Calculated properties

[r²SCAN] KSnSO4F (P-1, #2): static dielectric constant = 12.7
[GGA-PBEsol] SnThRb2S4 (P2/m, #10): static dielectric constant = 22.9
[r²SCAN] YNa2SbTe4 (P2/m, #10): static dielectric constant = 36.6
[r²SCAN+U and HSE06] gamma-FeLiO2: static dielectric constant = 28.2
[GGA-PBEsol] ordered KSrAs0.5P0.5 (P-4m2, #115), in the K2Ba2AsP lattice (remark: doubtful): static dielectric constant = 11.3
[r²SCAN] BaSeBr (Immm, #71): static dielectric constant = 6.9
[r²SCAN] Mg15ZnO16 (P4/mmm): static dielectric constant = 10.3
[GGA-PBEsol] ordered Sc0.6Ga0.4N (C2/m, #12): static dielectric constant = 59.4